Simulation summary

rhombohedral perovskite LaCuO3 (+2.4% uniaxial strain along [11-20]) was studied in MS2, where its average DOS within approximately ±0.2 eV of the Fermi level equals 0.257 states/eV per atom.